Computed values

| formula | symmetry | case | theory | result |
|---|---|---|---|---|
| C33H33Fe3MoO3P3 | R3 | 57Fe Mössbauer spectrum | r2SCAN+rVV10 | isomer shift against α-iron (Fe) 0.40 mm/s; quadrupole splitting (Fe) 1.90 mm/s; field gradient Vzz (Fe) 11.4 ×10²¹ V/m²; field gradient's asymmetry (Fe) 0.10 |
| tetragonal Mg2IrAg intermetallic | P4/mmm, No. 123 | - | r2SCAN | states at Fermi level with spin-orbit coupling 0.30 per eV per atom |